{"formula": "FeMn3Co2Pt4", "sg": "Amm2", "xc": "PBEsol", "remark": "not the ground state", "net moment [μB/formula unit]": 16.81}
{"formula": "In4GaN5", "sg": "Cmc21", "xc": "r2SCAN", "net magnetic moment [μB/formula unit]": 0.00}